{"formula": "Mn₂Fe₂Ru", "sg": "C2/m, monoclinic", "xc": "DFT-r2SCAN", "unit cell volume [Å³]": 257.4, "number of atoms in the cell": 20, "volume per atom [Å³]": 12.87}
{"formula": "Heusler NbRu₂Al", "xc": "DFT-r2SCAN", "volume of the unit cell [Å³]": 233.2, "number of formula units Z": 4}
{"formula": "HfAs", "sg": "P4/nmm", "xc": "PET-MAD-S 1.6 (machine-learned potential)", "cell volume V [Å³]": 77.98, "number of formula units Z": 2}
{"formula": "TlIF₆", "sg": "R3̄m, rhombohedral", "xc": "mBEEF", "cell volume (hexagonal axes, 24 atoms) [Å³]": 450.6}
{"formula": "Y3Al3In2N8", "sg": "P2/m", "xc": "mBEEF", "cell volume V (16 atoms) [Å³]": 195.2}
{"formula": "silver(I) selenate", "sg": "Fddd, orthorhombic", "xc": "r2SCAN+rVV10", "cell volume (56 atoms) [Å³]": 777.8, "volume per atom [Å³]": 13.89}
{"formula": "AuSb₃", "sg": "R3̄m, rhombohedral", "xc": "r2SCAN+rVV10", "unit cell volume (hexagonal axes, Z = 3) [Å³]": 306.2}
{"formula": "Pb₂HfTiO₆", "sg": "Imm2, orthorhombic", "xc": "BLYP", "unit-cell volume [Å³]": 285.4, "number of formula units Z": 2}
{"formula": "YIr₂B₂", "sg": "Fddd, orthorhombic", "xc": "DFT-PBEsol", "volume of the conventional unit cell (Z = 8) [Å³]": 573.8}
{"formula": "Sc₅Sb₄Te", "sg": "I4/m, tetragonal", "xc": "MACE-MPA-0 (machine-learned potential)", "conventional cell volume [Å³]": 512.9, "number of atoms in the cell": 20, "volume per atom [Å³]": 25.64}
{"formula": "MnSnS₃", "sg": "R3, rhombohedral", "xc": "DFT-PBE", "unit cell volume (hexagonal axes) [Å³]": 633.1, "number of atoms in the cell": 30}
{"formula": "KCu2Br2Cl", "sg": "Cmcm", "xc": "r2SCAN+rVV10", "volume of the conventional unit cell (24 atoms) [Å³]": 601.0}
{"formula": "RhPdAg₄", "sg": "Pmmm, orthorhombic", "xc": "DFT-r2SCAN", "unit cell volume [Å³]": 97.35, "number of atoms in the cell": 6}
{"formula": "Mg3Sb2P4", "sg": "P-43m", "xc": "DFT-PBEsol", "unit cell volume (Z = 1) [Å³]": 226.8}
{"formula": "K₃GdSi₂O₇", "sg": "P6₃/mcm, hexagonal", "xc": "DFT-r2SCAN", "unit-cell volume (Z = 6) [Å³]": 1236}
{"formula": "CuAu₃Ag₈", "sg": "C2/m, monoclinic", "xc": "DFT-r2SCAN", "cell volume V (24 atoms) [Å³]": 405.2, "volume per atom [Å³]": 16.88}
{"formula": "Bi₂OS₂", "sg": "C2/m, monoclinic", "xc": "DFT-r2SCAN", "conventional cell volume [Å³]": 484.5, "number of atoms in the cell": 20}
{"formula": "WSSe", "sg": "P-3m1", "xc": "PET-MAD-S 1.6+D3(BJ) (machine-learned potential)", "conventional cell volume (12 atoms) [Å³]": 231.4}
{"formula": "Ba₆Pd₂Ag", "sg": "P3̄1m, trigonal", "xc": "DFT-r2SCAN", "conventional cell volume (9 atoms) [Å³]": 424.3}
{"formula": "Pb₃Zr₂TiO₉", "sg": "Cm, monoclinic", "xc": "DFT-PBE", "unit cell volume [Å³]": 428.7, "number of atoms in the cell": 30, "volume per atom [Å³]": 14.29}
{"formula": "Sc₄ZrNi₂Bi", "sg": "I4/mcm, tetragonal", "xc": "DFT-r2SCAN", "conventional cell volume (32 atoms) [Å³]": 656.3}
{"formula": "CrHfN₂", "sg": "I4₁/amd, tetragonal", "xc": "DFT (LDA)", "unit cell volume [Å³]": 158.4, "number of atoms in the cell": 16}
{"formula": "BiSb₇Te₁₂", "sg": "R3m, rhombohedral", "xc": "PBE+D3(BJ)", "conventional cell volume (hexagonal axes) [Å³]": 1901, "number of formula units Z": 3}
{"formula": "KInSn2", "sg": "P212121", "xc": "DFT-r2SCAN", "unit cell volume (Z = 4) [Å³]": 514.6}